Calculated properties

Crystal	Symmetry	Case	Method	Remark	Result
BaF3	R-3m	-	DFT-r2SCAN	-	G 28.2 GPa; E 74.5 GPa; lateral contraction ratio ν 0.32; volumetric mass density 5.36 g cm⁻³; bulk modulus −V(∂P/∂V) 69.3 GPa; universal anisotropy factor AU 3.4
La2Cu2AsO2Te	P4mm	-	DFT-r2SCAN	-	elastic constant C11 150 GPa; elastic constant C12 48.9 GPa; elastic constant C13 52.4 GPa; elastic constant C33 89.3 GPa; elastic constant C44 37.1 GPa; elastic constant C66 45.7 GPa
BaSrH3Br	C2/m	-	PET-OMat-S (machine-learned potential)	-	V/N 20.4 Å³/atom
CaCo2GeP	I4mm	on the lattice of SrCo2GeP	PBEsol+DMFT	-	largest lasting magnetic moment of any d shell in the paramagnetic regime 0.138 Bohr magnetons; maximum instantaneous local moment of a d shell 1.399 Bohr magnetons; effective mass enhancement 1.236
TaC(100)/Ga2AsP(100) [zincblende (110)] junction, lattice match 3	-	-	r2SCAN+rVV10	this method failed a lab check: work of separation	ideal work of separation (W_sep) 0.910 J/m²
ScMg4Ga5	P4/mmm	-	DFT-r2SCAN	-	minimum magnesium–gallium bond distance d_min 2.87 angstrom; minimum scandium–gallium bond distance d_min 2.92 angstrom
WPd4Pt4	I4/mmm	-	DFT-r2SCAN	-	unscreened plasma energy of the conduction electrons 4.82 eV; minimum unscreened plasma energy over polarizations 4.46 eV; Q_LSP (−ε′/ε″) at 633 nm 0.32; solar absorptance at zero transmittance 30 %; daylight transmittance of a 10 nm film 10 %; spectral width of the hyperbolic regime 0.00 eV
Sr2AuIn	Amm2	-	DFT-HSE06	-	formation energy -0.54 eV atom⁻¹